HSE06 gives monoclinic ordered Cd₀.₇₅Hg₀.₂₅Se₀.₅S₀.₂₅Te₀.₂₅ [Cm, no. 8] an enthalpy of formation of -0.61 eV per atom.

GW (G₀W₀@r²SCAN) gives Al2GeO4(OH)2 [C2/c] a calculated E_g (direct) of 7.82 eV, a quasiparticle renormalization factor Z at the VBM of 0.80, a CBM quasiparticle weight Z of 0.85, a calculated E_gap with SO coupling of 7.82 eV and a calculated direct band gap with SOC of 7.82 eV.